Simulation summary

- In2Al3As5 [Imm2], gap: own, wavelength: 1550, thickness: 500: r2SCAN with independent particles and r2SCANh's gap, at long wavelengths n(0) (IPA) 2.97, zero-frequency birefringence at the independent-particle level 0.021
- TiPo₃O₈ [Ia3̄], gap: HSE06, wavelength: 589, thickness: 500: r2SCAN with independent particles and HSE06's gap, at long wavelengths n(0) (IPA) 2.37, zero-frequency birefringence at the independent-particle level 0.000
- Bi2Fe4O9 [Pbam], gap: own, wavelength: 700, thickness: 200: r2SCAN+U with independent particles and r2SCAN+U's gap, at long wavelengths n(0) (IPA) 2.31, zero-frequency birefringence at the independent-particle level 0.058